With DFT-r2SCAN, we obtain for Mg5 O4 Te1(001) surface in C2, No. 5 a surface energy of 0.39 J/m2. Calculations on Mg2Cd3Se5 in I-4m2 (-0.5% biaxial strain in the (001) plane) with DFT-PBEsol yield a lowest optical phonon at the zone centre (negative if imaginary) of 34.25 cm⁻¹. With DFT-r2SCAN, we obtain for K3Nb3O6(BO3)2 in P-62m a field gradient Vzz (K) of 1.79 ×10²¹ V/m², a field gradient's asymmetry (K) of 0.54, a quadrupole coupling size (K) of 2.60 MHz, a highest NQR line (K) of 1.36 MHz, a field gradient Vzz (Nb) of -5.22 ×10²¹ V/m² and a field gradient's asymmetry (Nb) of 0.14. Calculations on the palladium rhodium telluride PdRh5Te8 in F-43m, No. 216 with DFT-r2SCAN yield an interband ε2 (3 eV) of 14 and an interband ε2 (5 eV) of 4.3. Calculations on the rubidium gallium neptunium oxide Rb2GaNp3O12 in R-3m, No. 166 with DFT-r2SCAN yield a nearest neighbours (Np–O) of 1.91 Å, a nearest neighbours (Ga–O) of 1.96 Å and a nearest neighbours (Rb–O) of 3.27 Å. Calculations on the (110) surface of CaMgY2 in P4/mmm (5.3 Å film) with DFT-HSE06 (remark: doubtful: it includes the strain energy of another functional's geometry) yield a surface energy of 0.77 J/m2. Calculations on amorphous Al2O3-SiO2-SrO (31 mol% SiO2 and 28.2 mol% SrO, balance Al2O3) with r2SCAN+rVV10 (remark: a learned potential made the glass) yield a density of 3.116 g/cm³, a Young's modulus of 84.004 GPa, a mean coordination of the cations of 4.731, a mean bond length of 2.001 Å and a formation energy of -3.201 eV/atom. Calculations on Mn1 O9 Sb2 Sr3 in P-3m1, No. 164 with r2SCAN+U yield a bulk over shear modulus of 1.95, a longitudinal sound speed of 6.45 km/s, a transverse sound speed of 3.56 km/s, a mean sound speed of 3.96 km/s, a Debye temperature of 500 K and a minimum lattice thermal conductivity of 1.4 W/(m K). With r2SCAN+rVV10, we obtain for the (001) surface of Sn3WO6 in C2/c (ending in O over Sn) a surface energy of 0.27 J/m2. Calculations on Ca1 Se2 Te2 Y2 in P2/m, No. 10 (calculated at 600 K) with r2SCAN+rVV10 yield a lattice thermal conductivity (a) of 2.3 W/(m K), a lattice thermal conductivity (b) of 2.6 W/(m K) and a lattice thermal conductivity (c) of 1.6 W/(m K). Calculations on the thallium cadmium manganese fluoride Tl3Cd2MnF9 in P-3m1, No. 164 with DFT-HSE06 yield a sizes of the largest moments within atomic spheres (Mn) of 4.25 μB. With r2SCANh, we obtain for the magnesium zinc telluride MgZnTe2 in Pmc21, No. 26 ((100)-plane biaxial strain: -1.2%) a calculated smallest direct gap of 2.672 eV. With DFT-PBEsol, we obtain for the Hf-Nb-Mo compound Hf4Nb4Mo in I4/mmm, No. 139 ([100] axis strained uniaxially by +2.4%) a density of states within about 0.2 eV of the Fermi level of 1.463 states/eV per atom, an energy relative to the unstrained cell of 4.748 meV/atom and a uniaxial stress, positive in tension of 3.562 GPa. Calculations on the bismuth tin selenide Bi2Sn4Se7 in C2/m, No. 12 with r2SCAN with spin–orbit coupling (remark: The undoped crystal's own electrons and holes change the coefficient by 10 μV/K or more up to 10²⁰ per cm³ at 300 K, up to 10²⁰ at 600 K and up to 10²¹ at 900 K, and the second set's often at heavier doping and lower temperature too. Those values, of which some even have their sign reversed, hang on the overlap, and on giving electrons and holes the same relaxation time. r2SCAN can close a real gap. HSE06 gives these bands no gap) yield a undoped Seebeck coefficient (300 K) of -56 μV/K, a undoped Seebeck coefficient (600 K) of -49 μV/K and a undoped Seebeck coefficient (900 K) of -42 μV/K. Calculations on the Ge/Si0.25Ge0.75(001) heterojunction with Cu incorporated interstitially at the interface (incorporated dose: 0.79x10^14 at/cm2) with DFT-r2SCAN (remark: another sort of site lies lower; the alloy is an ordered stand-in) yield a segregation energy (from the interior of Si0.25Ge0.75) of 0.02 eV and a segregation energy (from the interior of Ge) of -0.13 eV. With r2SCAN+rVV10, we obtain for a film of Ti5Se4(100) [I4/m] on AlGaN2(010) [Pmc21] [wurtzite (10-10)] a shortest distance across of 2.03 Å and an interface dipole of -1.16 eV. With DFT-HSE06, we obtain for Ba3CmSe7 in Imm2, No. 44 a calculated gap of one spin of 1.99 eV. Calculations on Zn on Ti's site in ZnTiF6 in R-3 with DFT-HSE06 yield a transition level above valence band (-1/-2) of 2.84 eV and a transition level below conduction band (-1/-2) of 3.71 eV. With DFT-HSE06, we obtain for BiFe2SbO6 in Cmc21 a mean altermagnetic splitting in HSE06 of 0.060 eV. With DFT-HSE06, we obtain for the strontium telluride Sr2Te3 in P-1, No. 2 a calculated smallest direct gap of 1.363 eV. With DFT-r2SCAN, we obtain for the titanium tantalum carbide TiTaC2 in P4/mmm, No. 123 a field gradient Vzz (Ti) of -0.05 ×10²¹ V/m², a field gradient's asymmetry (Ti) of 0.00, a quadrupole coupling size (Ti) of 0.283 MHz, a highest NQR line (Ti) of 0.061 MHz, a field gradient Vzz (Ta) of -3.25 ×10²¹ V/m² and a field gradient's asymmetry (Ta) of 0.00. Calculations on Al3 As1 In1 Sb3 in Cm, No. 8 (pressure: 1 GPa) with GW (G0W0 from HSE06) yield a calculated band gap of 1.34 eV. With DFT-r2SCAN, we obtain for the Ba-La-Pt-Zn compound BaLaPt2Zn2 in P-3m1, No. 164 a plasma frequency of 4.23 eV, a rms Fermi velocity of 4.66 ×10⁵ m/s, a resistivity times mean free path of 15.2 ×10⁻¹⁶ Ω m², a lowest plasma frequency of 2.81 eV, a highest plasma frequency of 4.78 eV and a resistivity times mean free path along best axis of 12.9 ×10⁻¹⁶ Ω m². With SevenNet-0 (machine-learned potential), we obtain for Ag4 F1 H3 in I4/mmm, No. 139 (remark: doubtful: it relaxed to a cell whose proportions differ from the given one's by over 8%) a volume of 12.0 Å³/atom.